DFT results

Calculations on SnAuNi in F-43m, no. 216 with DFT-r2SCAN yield a permittivity at 633 nm (ε1) of -6.5 and a permittivity at 633 nm (ε2) of 14.